Calculated properties

WC gives Na3As-type Na<sub>3</sub>Sb a unit cell volume (Z = 2) of 234.7 Å³.
HSE12s predicts that Ag<sub>2</sub>In<sub>2</sub>MgSr (P-3m1) has a unit cell volume of 152.3 Å³, a number of formula units Z of 1 and a volume per atom of 25.39 Å³.
r²SCAN+rVV10 gives CsU2Se6 (Immm) a unit cell volume (Z = 2) of 531.7 Å³.
r2SCAN meta-GGA gives MnNi<sub>7</sub> (Fm-3m) a unit cell volume (32 atoms) of 346.9 Å³.
r²SCAN+rVV10 gives C<sub>17</sub>H<sub>14</sub>O<sub>6</sub>S (P-1) a unit cell volume (Z = 2) of 740.2 Å³.
r²SCAN+rVV10 gives C<sub>2</sub>KNdO<sub>6</sub> (Pc) a unit cell volume of 528.0 Å³, a number of formula units Z of 4 and a volume per atom of 13.20 Å³.
HSE06 hybrid DFT gives AlCuMg<sub>14</sub>O<sub>16</sub> (Pmmm) a unit cell volume (Z = 1) of 296.6 Å³.
mBEEF gives AgS<sub>2</sub>Y (P2/m) (remark: doubtful: this method may have relaxed the cell to another structure than the given one) a unit cell volume (Z = 2) of 195.1 Å³ and a volume per atom of 24.39 Å³.
SCAN gives CsCl-type MgPd (Pm-3m) a unit cell volume of 30.96 Å³, a number of atoms in the cell of 2 and a volume per atom of 15.48 Å³.
PET-OMAD-S (machine-learned potential) predicts that MoNW (I-4m2) has a unit cell volume of 142.3 Å³ and a number of formula units Z of 4.
r2SCAN meta-GGA predicts that As<sub>2</sub>B<sub>7</sub>InP<sub>6</sub> (P3m1) has a unit cell volume (Z = 1) of 220.7 Å³.
r2SCAN meta-GGA predicts that Mo<sub>2</sub>OsTa<sub>3</sub> (Cmmm) has a unit cell volume of 196.4 Å³ and a number of formula units Z of 2.